DFT results

formula	space group	method	root-mean-square Fermi velocity [10⁵ m/s]	plasma frequency along a [eV]	plasma frequency along b [eV]	plasma frequency along c [eV]
Lu$_{5}$Se$_{4}$	R$\bar{3}$m	r2SCAN meta-GGA	4.29	3.23	3.23	2.76
Ag$_{3}$Ge	Pmmn	r2SCAN meta-GGA	9.36	5.77	6.37	5.76
Ag$_{2}$Au	Immm	r2SCAN meta-GGA	13.59	8.30	7.98	8.40
YTe	Cmcm	r2SCAN meta-GGA	4.89	3.06	0.50	3.27
dimolybdenum nitride	I4$_{1}$/amd	r2SCAN meta-GGA	4.35	5.34	5.34	5.04
V5Ge3N	P63/mcm	r2SCAN meta-GGA	1.47	1.91	1.91	1.95
Ac3Sb2S2	I213	r2SCAN meta-GGA	3.49	2.18	2.18	2.18